DFT results

formula & symmetry & method & energy of mixing from Ta2B and Ta2P in the I4/mcm structure [meV/atom] \\
\hline
Ta4BP & I422, No. 97 & RPA@r²SCAN & -19.77 \\